First-principles data

Ta(110) on LaOCl(001) (matlockite structure) by r2SCAN+rVV10 (remark: this method failed a lab check: a work of adhesion's change between two substrates) → interfacial work of separation 0.67 J/m2, min(W_sep, 2γ_metal) 0.67 J/m2, equilibrium wetting angle θ_eq 140 °
AgAlSe2 (101) [I-42d]/FeSi (100) [P213] by r2SCAN+rVV10 → interfacial work of separation 1.52 J/m2, minimum atom–atom distance between film and substrate 2.35 Å, interface dipole Δ 0.928 eV
Co (0001)/bixbyite-type In2O3 (110) interface by r2SCAN+rVV10 (remark: this method failed a lab check: a work of adhesion's change between two substrates) → interfacial work of separation 2.00 J/m2, min(W_sep, 2γ_metal) 2.00 J/m2, equilibrium wetting angle θ_eq 102 °
Na (100) [Im-3m]/ZrS (001) [P4/nmm] by r2SCAN+rVV10 → interfacial work of separation 0.472 J/m2, minimum atom–atom distance between film and substrate 2.77 Å, Φ(Na) − Φ(ZrS) -0.667 eV
ZnS (10-10) [P63mc]/BaTiO3 (100) [P4mm] by r2SCAN+rVV10 → interfacial work of separation 0.858 J/m2, minimum atom–atom distance between film and substrate 1.90 Å, interface dipole Δ 2.41 eV
YSi2 (103) [I41/amd]/SiTe2 (01-11) [P-3m1] by r2SCAN+rVV10 → interfacial work of separation 0.852 J/m2, minimum atom–atom distance between film and substrate 2.34 Å, Φ(YSi2) − Φ(SiTe2) -0.507 eV
Au (001)/corundum-type In2O3 (0001) interface by r2SCAN+rVV10 (remark: this method failed a lab check: a work of adhesion's change between two substrates) → interfacial work of separation 1.12 J/m2, min(W_sep, 2γ_metal) 1.12 J/m2, equilibrium wetting angle θ_eq 102 °
C2/m As2Te3(001) on Ibam SiS2(010) by r2SCAN+rVV10 → interfacial work of separation 0.20 J/m2, minimum atom–atom distance between film and substrate 3.37 Å, interface dipole Δ 0.12 eV
Ca3AsN (110) [Pnma]/La2O3 (0001) [P-3m1] by r2SCAN+rVV10 → interfacial work of separation 0.825 J/m2, minimum atom–atom distance between film and substrate 2.27 Å, interface dipole Δ -0.276 eV
MoC (10-10) [P-6m2]/Au (100) [Fm-3m], lattice match 3 by r2SCAN+rVV10 → interfacial work of separation 2.87 J/m2, minimum atom–atom distance between film and substrate 2.19 Å, Φ(MoC) − Φ(Au) 0.152 eV
Ti5Si4 (001) [P41212]/Al (111) [Fm-3m] by r2SCAN+rVV10 → interfacial work of separation 2.83 J/m2, minimum atom–atom distance between film and substrate 2.48 Å, Φ(Ti5Si4) − Φ(Al) -0.101 eV
ScGe (001) [Cmcm]/YZn (100) [Pm-3m] by r2SCAN+rVV10 → interfacial work of separation 2.34 J/m2, minimum atom–atom distance between film and substrate 2.43 Å, Φ(ScGe) − Φ(YZn) -0.59 eV
BaF2 (111) [Fm-3m]/ThO2 (111) [Fm-3m] by r2SCAN+rVV10 → interfacial work of separation 0.593 J/m2, minimum atom–atom distance between film and substrate 2.34 Å, interface dipole Δ -0.783 eV
RbSmSe2 (10-14) [R-3m]/ZnTe (110) [F-43m] by r2SCAN+rVV10 → interfacial work of separation 0.414 J/m2, minimum atom–atom distance between film and substrate 2.51 Å, interface dipole Δ -1.02 eV
I-42d CuBSe2(110) on Fd-3m Y2Ti2O7(110) by r2SCAN+rVV10 → interfacial work of separation 0.796 J/m2, minimum atom–atom distance between film and substrate 1.36 Å, interface dipole Δ 1.89 eV
TaB2 (10-11) [P6/mmm]/NiFe2O4 (100) [Imma] [spinel (110)] by r2SCAN+rVV10 (remark: this method failed a lab check: work of separation) → interfacial work of separation 1.64 J/m2